Co2CuAl2 [I4mm] was studied in PET-OMat-S (machine-learned potential), where its Voigt–Reuss–Hill shear modulus equals 86.78 GPa, its modulus of elasticity (Hill average) equals 221.1 GPa, its elastic constant C11 equals 236.1 GPa, its elastic constant C12 equals 128.5 GPa, its elastic constant C13 equals 130.0 GPa and its elastic constant C33 equals 217.6 GPa. Cs2Cu3SnF12 [P21/c] was studied in r2SCAN+U, where its convex hull distance ΔE_hull equals 0.0 meV atom⁻¹, its volumetric mass density equals 4.53 g/cc and its SOC-corrected formation energy equals -2.454 eV atom⁻¹.